Computed values

MnCeNa<sub>2</sub>Cl<sub>8</sub> (P2/m, no. 10) by r2SCAN+U+rVV10 => 300 K effective density of valence-band states N<sub>V</sub> 1.9e+20 per cm³, energy separation to the next valence band of the same spin 0.49 eV, energy distance to the opposite-spin VBM 0.74 eV
Pu<sub>2</sub>ThCa<sub>3</sub>N<sub>6</sub> (C2/m, no. 12) by r2SCAN meta-GGA => 300 K effective density of valence-band states N<sub>V</sub> 6.2e+19 per cm³, energy separation to the next valence band of the same spin 0.21 eV, energy distance to the opposite-spin VBM 1.00 eV
Ca2NiTa2O8 (C2/c) by r2SCAN+U => 300 K effective density of valence-band states N<sub>V</sub> 2.1e+20 per cm³, energy separation to the next valence band of the same spin 0.00 eV, energy distance to the opposite-spin VBM 0.26 eV
Mn<sub>3</sub>Zn<sub>3</sub>O<sub>8</sub> (C2/m, no. 12) by r2SCAN+U => 300 K effective density of valence-band states N<sub>V</sub> 3.7e+19 per cm³, energy separation to the next valence band of the same spin 0.08 eV, energy distance to the opposite-spin VBM 1.35 eV
CoS2O6F2 (P-3) by r2SCAN+U+rVV10 => 300 K effective density of valence-band states N<sub>V</sub> 8.2e+20 per cm³, energy separation to the next valence band of the same spin 0.02 eV, energy distance to the opposite-spin VBM 0.33 eV
C<sub>28</sub>H<sub>26</sub>Mn<sub>2</sub>N<sub>4</sub>O<sub>10</sub> (P-1, no. 2) by r2SCAN+rVV10 => 300 K effective density of valence-band states N<sub>V</sub> 6.2e+20 per cm³, energy separation to the next valence band of the same spin 0.00 eV, energy distance to the opposite-spin VBM 1.88 eV
C<sub>3</sub>H<sub>5</sub>F<sub>5</sub>N<sub>2</sub>O<sub>2</sub>V<sub>2</sub> (P2<sub>1</sub>, no. 4) by r2SCAN+rVV10 => 300 K effective density of valence-band states N<sub>V</sub> 2.2e+21 per cm³, energy separation to the next valence band of the same spin 0.00 eV, energy distance to the opposite-spin VBM 0.06 eV
TlMgVCl6 (C2/c) by r2SCAN+U+rVV10 => 300 K effective density of valence-band states N<sub>V</sub> 2e+20 per cm³, energy separation to the next valence band of the same spin 0.00 eV, energy distance to the opposite-spin VBM 0.30 eV
CuUBr6 (C2) by r2SCAN+rVV10 => 300 K effective density of valence-band states N<sub>V</sub> 4.8e+20 per cm³, energy separation to the next valence band of the same spin 0.35 eV, energy distance to the opposite-spin VBM 0.05 eV
La2MgVO6 (R-3) by r2SCAN+U => 300 K effective density of valence-band states N<sub>V</sub> 1.4e+21 per cm³, energy separation to the next valence band of the same spin 1.59 eV, energy distance to the opposite-spin VBM 1.50 eV
C<sub>26</sub>H<sub>30</sub>N<sub>2</sub>NiO<sub>4</sub>P<sub>2</sub>S<sub>4</sub> (P-1, no. 2) by r2SCAN+rVV10 => 300 K effective density of valence-band states N<sub>V</sub> 4.6e+20 per cm³, energy separation to the next valence band of the same spin 0.34 eV, energy distance to the opposite-spin VBM 0.56 eV
Tl3PaV2Te6 (C2/m) by r2SCAN+rVV10 => 300 K effective density of valence-band states N<sub>V</sub> 2.1e+20 per cm³, energy separation to the next valence band of the same spin 0.05 eV, energy distance to the opposite-spin VBM 0.09 eV